BaCuAs (P6₃/mmc); r2SCAN+rVV10; net magnetic moment: 0.00 μB per formula unit
Fe3Cu3Sb2 (P-4m2); BLYP (remark: another spin order may be lower); net magnetic moment: 6.42 μB per formula unit
CoCuAl₂ (R3m); GGA-PBEsol (remark: another spin order may be lower); net magnetic moment: 0.91 μB per formula unit
CdTi(BO3)2 (R-3); HSE; net magnetic moment: 0.00 μB per formula unit
USi₃ (Pm3̄m); vdW-DF2; net magnetic moment: 0.00 μB per formula unit
Fe₂WO₆ (I4/mmm); GGA-PBE; net magnetic moment: 0.00 μB per formula unit
Ge₂Se₃S (P4₂/nmc); r2SCAN+rVV10; net magnetic moment: 0.00 μB per formula unit
BiPO4 (I41/a); r²SCAN; net magnetic moment: 0.00 μB per formula unit
C15 LuRh₂ (Fd3̄m); r2SCAN+rVV10; net magnetic moment: 0.00 μB per formula unit
Rh₅As₂ (Cmcm); r2SCAN+rVV10; net magnetic moment: 0.00 μB per formula unit
MgCuF₄ (Cmmm); GGA-PBEsol (remark: other calculations of this phase find no net moment); net magnetic moment: 1.00 μB per formula unit
Sr₂NiTeO₆ (I4/m); LDA (VWN) (remark: not the ground state); net magnetic moment: 1.99 μB per formula unit
Mg₂CoPN₄ (I4̄2m); vdW-DF-C09; net magnetic moment: 0.00 μB per formula unit
sodalite-type Ca₄Al₆O₁₃; GGA-PBEsol; net magnetic moment: 0.00 μB per formula unit
Mn₄SiBi₂ (I4/mcm); r²SCAN; net magnetic moment: 0.00 μB per formula unit
layered LiFeO2 (R-3m); r2SCAN+U; net magnetic moment: 0.00 μB per formula unit
K₅Ba₂Te₃ (R3m); r2SCAN+rVV10; net magnetic moment: 0.00 μB per formula unit
double perovskite Sr₂ScNbO₆ (P2₁/c); r²SCAN; net magnetic moment: 0.00 μB per formula unit
Fe3CrO6 (Cm); r2SCAN+U; net magnetic moment: 2.0 μB per formula unit
CoNi2Ag (R-3m); HSE (remark: doubtful: the cells may be in different spin or electronic states, so their differences needn't come from the stated change; another spin order may be lower); net magnetic moment: 3.85 μB per formula unit
GaAlN₂ (P3m1); r²SCAN; net magnetic moment: 0.00 μB per formula unit
RbCuGaSb₂O₈ (Pm); r²SCAN; net magnetic moment: 0.00 μB per formula unit
KBaBi₂MnFe₃O₁₀ (Imm2); r²SCAN; net magnetic moment: 0.00 μB per formula unit
Ti₈AlC₄ (P6₃/mmc); r²SCAN; net magnetic moment: 0.00 μB per formula unit